Simulation summary

When NH4F in P63mc is calculated with r2SCAN+rVV10, the average N Bader charge is -1.28 e, the average H Bader charge is 0.52 e and the average F Bader charge is -0.82 e.
When La2Ge2Se in R-3m is calculated with r2SCAN+rVV10, the ε2 at 0.5 eV excluding the intraband (Drude) term is 35, the ε2 at 0.75 eV excluding the intraband (Drude) term is 35, the ε2 at 1 eV excluding the intraband (Drude) term is 25, the ε2 at 1.25 eV excluding the intraband (Drude) term is 23, the ε2 at 1.5 eV excluding the intraband (Drude) term is 23 and the ε2 at 2 eV excluding the intraband (Drude) term is 12.
We ran HSE06 on orthorhombic Na2PuF6 in Immm and found that its calculated minimum direct band gap is 3.64 eV.
When monoclinic Ca2GaIrO6 in P21/c is calculated with r²SCAN, the average Ca Bader charge is 1.60 e, the average Ga Bader charge is 2.03 e, the average Ir Bader charge is 2.01 e and the average O Bader charge is -1.21 e.
We ran r²SCAN on a (102)-oriented tetragonal TmBi2O4Cl surface in P4/mmm (outermost layer O, subsurface O and Bi) and found that its surface relaxation Δz of the outer O atoms (relative to the slab center, outward positive) is -0.24 Å.
When orthorhombic Ti4RuIr3 in Fmmm is calculated with r²SCAN, the volume per atom is 14.8 A^3/atom.
We ran HSE06 on Hf substituting for Co (HfCo) in tetragonal cobalt distannide in I4/mcm (substitution level 1/8) and found that its near-Fermi-level density of states (DOS, window half-width ≈ 0.4 eV) is 0.378 states/eV per atom.
We ran r2SCAN+rVV10 on trigonal AlPO4(0001) covered by cubic CdF2(111) and found that its closest atomic contact across the interface is 1.70 Å.
When tetragonal MgTiN2 in I41/amd (using the MgTaN2 cell parameters) is calculated with HSE06, the calculated direct gap Eg,dir is 0.851 eV.
When As21Ge15Te64 glass is calculated with r2SCAN+rVV10 (remark: a learned potential made the glass), the site-averaged As Born charge is 0.82 e, the site-averaged Ge Born charge is 2.17 e and the site-averaged Te Born charge is -0.75 e.
We ran r2SCAN with HSE06 band edges on F substituting for O (FO) in tetragonal yttrium molybdate in P-421m (Wyckoff position 8f (0.04, 0.81, 0.1)) and found that its (+/0) CTL above the VBM is 4.20 eV and its (+/0) CTL below the CBM is 0.82 eV.
We ran r2SCAN-L on Cr5Al6 in Immm (remark: not the ground state) and found that its near-Fermi-level density of states (DOS, window half-width ≈ 0.4 eV) is 0.503 states/eV per atom, its spin polarization near the Fermi level is -1.42 % and its largest single-site spin moment (m_max) is 2.917 Bohr magnetons.